{"compound": "GaTeCl", "space_group": "Pnnm, no. 58", "method": "the RPA on parting layers (on PBEsol's orbitals, with r²SCAN+rVV10's spacing and relaxation)", "RPA interlayer binding energy [meV/Å²]": 13.1}